Calculated properties

At the PET-OMAD-S (machine-learned potential) level, CdZn$_2$Se$_2$Te (P3m1) shows a lowest optical phonon at the zone centre (negative if imaginary) of 34.20 cm⁻¹.